First-principles data

| formula | space group | method | result |
|---|---|---|---|
| RuGdO4 | C2/c | r2SCAN | avg. spin mag. moment per Gd (own + induced) 7 μB; avg. spin mag. moment per Ru (own + induced) 3 μB |
| Cr3B7O13Br | F-43c | r2SCAN+U | avg. spin mag. moment per Cr (own + induced) 4 μB |
| FeCu2OCl2 | Cmc2_1 | r2SCAN | avg. spin mag. moment per Fe (own + induced) 3.9 μB |
| MoCr2Sr3O9 | P-3m1 | r2SCAN | avg. spin mag. moment per Cr (own + induced) 2.84 μB |